Computed values

| Crystal | Symmetry | System | Functional | Remark | Result |
|---|---|---|---|---|---|
| Ba5Sn2As | I4/mcm | - | HSE06 hybrid DFT | - | theoretical band gap 0.00 eV |
| Ag8Cd4Si4Te7Se8S | P1 | - | G0W0 with spin-orbit coupling | - | theoretical band gap 1.32 eV |
| BaCuO2(O2) | P-1 | (-111) surface plane | r2SCAN+U | - | surface energy 0.41 J/m2 |
| TiTaN3 | Pnma | - | r2SCAN meta-GGA | - | energy of formation -1.33 eV/atom |
| Cd2ZnSe2S | Cmc21 | N on the Se site (N_Se) | r2SCAN+rVV10 with HSE06 band edges | further charges may be stable | transition level above valence band (0/-1) 0.27 eV; transition level below conduction band (0/-1) 1.76 eV |
| ErAsTe | Pnma | at T = 600 K | r2SCAN meta-GGA | - | lattice thermal conductivity (a) 2.0 W/(m K); lattice thermal conductivity (b) 2.9 W/(m K); lattice thermal conductivity (c) 1.5 W/(m K) |
| Ti4MoRu3 | P4/mmm | - | r2SCAN meta-GGA | - | energy of formation -0.65 eV/atom |
| InOBr | Pmmn | - | r2SCAN+rVV10 | - | nearest neighbours (In–O) 2.13 Å; nearest neighbours (In–Br) 2.67 Å |